Simulation summary

1. tetragonal Ru2WAl (P4/mmm, #123): r2SCAN field gradient Vzz (Ru) 2.95 ×10²¹ V/m², field gradient's asymmetry (Ru) 0.00, quadrupole coupling size (Ru) 32.9 MHz, highest NQR line (Ru) 9.86 MHz, field gradient Vzz (W) 11.6 ×10²¹ V/m², field gradient's asymmetry (W) 0.00
2. orthorhombic Pr4N2Te3 (Pnma, #62): r²SCAN+rVV10 shifted to the HSE06 gap (remark: 4f levels left out) calculated onset above band gap 0.54 eV, onset of direct absorption at 10 per μm 2.52 eV, direct absorption at 589 nm 2.8 per μm, efficiency of an ideal solar cell 0.5 μm thick by direct absorption 17.9 %
3. As2S5 (Fdd2): PET-MAD-S 1.6 (machine-learned potential) lowest optical phonon at the zone centre (negative if imaginary) 12.05 cm⁻¹
4. AuBi (Fm-3m), (110) surface, 18.6 Å film: WC work function 4.5 eV
5. orthorhombic InGa6P7 (Imm2, #44), +2.4% (001) biaxial strain, out-of-plane dimension fixed: r2SCAN lowest optical phonon at the zone centre (negative if imaginary) 62.48 cm⁻¹
6. triclinic Os2NBr8 (P-1, #2): r²SCAN+rVV10 mean electron effective mass 6.90 electron masses
7. TiCo2Ga (Fm-3m), +4.5% biaxial strain in the (001) plane: LDA net magnetic moment 0.1 μB per atom [measured: unstrained TiCo2Ga (L2_1, Fm-3m): saturation moment per atom = 0.2 μB]
8. orthorhombic CaPbTi2O6 (Amm2, #38): HSE06 calculated band gap 3.7 eV